Computed values

According to rVV10, Ti₂MoSe₆ [C2/m] has a volume of the conventional unit cell of 392.9 Å³, a number of formula units Z of 2 and a volume per atom of 21.83 Å³.